First-principles data

[r2SCAN] Li2Ca2Br5Cl (P1): average distance between Br and its 4 nearest neighbours = 2.845 Å